First-principles data

LuB2C2 (P4/mbm) by r2SCAN meta-GGA -> conventional cell volume (Z = 2) 96.88 Å³
cubic CaZrO3 (Pm-3m) by DFT (PBEsol) -> unit cell volume (Z = 1) 68.81 Å³, volume per atom 13.76 Å³
ScInSe2 (P63/mmc) by r²SCAN-L -> unit cell volume 204.0 Å³, number of atoms in the cell 8
Na5MnO4 (Pmn21) by r2SCAN meta-GGA -> unit-cell volume (20 atoms) 266.2 Å³, volume per atom 13.31 Å³
AgAu5TaNbS8 (P-4m2) by r2SCAN meta-GGA -> volume of the unit cell 420.4 Å³, number of formula units Z 1
ferroelectric orthorhombic ZrO2 by DFT (PBE) -> cell volume (Z = 4) 139.3 Å³, volume per atom 11.61 Å³
CsKO (F-43m) by DFT-LDA -> volume of the unit cell (12 atoms) 283.0 Å³
Li2SbNbO6 (R3) by revPBE -> unit cell volume (hexagonal axes) 335.4 Å³, number of formula units Z 3, volume per atom 11.18 Å³
TiPtO4 (I41md) by HSE06 hybrid DFT -> unit cell volume (24 atoms) 253.3 Å³
CsHf16C12Sb8 (P-3m1) by r²SCAN+rVV10 -> unit cell volume (Z = 1) 727.4 Å³, volume per atom 19.66 Å³
PbSnI4 (R-3m) by rev-vdW-DF2 -> volume of the conventional unit cell (hexagonal axes) 749.8 Å³, number of formula units Z 3
Hf3W3Bi2 (R32) by PET-OMAD-S (machine-learned potential) -> cell volume V (hexagonal axes) 458.4 Å³, number of atoms in the cell 24
Zn3Al4Zr3N10 (R3m) by r2SCAN meta-GGA -> unit cell volume (hexagonal axes) 693.6 Å³, number of atoms in the cell 60
Sc2Zr17Cu6Ga3Si25S4 (Amm2) by r2SCAN meta-GGA -> unit cell volume 1892 Å³, number of formula units Z 2
Y6SiTe3S2 (C2/m) by PET-OMat-S (machine-learned potential) -> cell volume V 620.2 Å³, number of atoms in the cell 24
K2LiFeO3 (Cmme) by r²SCAN+U -> unit-cell volume 411.3 Å³, number of formula units Z 4
Ti4CN (P21/c) by r²SCAN+rVV10 -> unit cell volume (Z = 2) 151.4 Å³, volume per atom 12.62 Å³
wurtzite InSb (P63mc) by RPBE -> unit cell volume 151.6 Å³, number of formula units Z 2
PbAl2ZrO6 (P-3m1) by DFT (PBEsol) -> cell volume (10 atoms) 121.4 Å³
WNiP2 (P63/mmc) by r2SCAN meta-GGA -> volume of the conventional unit cell 107.4 Å³, number of atoms in the cell 8
CrRu2Pt6 (C2/m) by MACE-MPA-0 (machine-learned potential) (remark: not the ground state) -> unit cell volume (18 atoms) 267.7 Å³, volume per atom 14.87 Å³
BaMg2Si2 (I4/mmm) by r²SCAN+rVV10 -> unit-cell volume 236.5 Å³, number of formula units Z 2, volume per atom 23.65 Å³
CsRbLi2S2 (P4mm) by PET-MAD-S 1.6 (machine-learned potential) -> unit-cell volume 149.1 Å³, number of atoms in the cell 6
WO3 (P4/nmm) by HSE12 -> unit-cell volume 110.3 Å³, number of formula units Z 2, volume per atom 13.78 Å³